At the GGA-PBEsol level, CoNiCu2 (P3m1, no. 156) (remark: another spin order may be lower) shows a net moment per formula unit of 2.19 μB.
According to r²SCAN+rVV10, InSeCl (P21/m, no. 11) has a net moment per formula unit of 0.00 μB.
At the rVV10 level, CuOF (C2/m) (remark: another spin order may be lower) shows a net moment per formula unit of 0.86 μB.
According to DFT-LDA, Pd7Fe (Fm-3m, no. 225) has a net moment per formula unit of 5.29 μB.